DFT results

MVS predicts that chalcopyrite CuBSe2 (space group I-42d) has a calculated lowest direct bandgap of 1.938 eV.

HSE gives NaRuO3 (space group R-3c) (remark: doubtful) a calculated lowest direct bandgap of 1.780 eV.

HSE gives NaAlS2 (space group P-4m2) a calculated lowest direct bandgap of 3.759 eV.

r²SCAN predicts that Ga2SiO5 (space group Pnma) has a calculated lowest direct bandgap of 4.236 eV.

HSE predicts that CdHgSeTe (space group P3m1) has a calculated lowest direct bandgap of 0.216 eV.

GW (G₀W₀@r2SCAN) predicts that Al6Si5 (space group R-3c) has a calculated lowest direct bandgap of 1.234 eV.

LDA gives MgPbP2 (space group I-42d) a calculated lowest direct bandgap of 0.351 eV.

HSE gives AlAu3O6 (space group C2/m) (+1% uniaxial strain along [010], other dimensions held) a calculated lowest direct bandgap of 2.672 eV, a strain energy of 1.082 meV/atom and a σ (uniaxial, tension positive) of 3.350 GPa.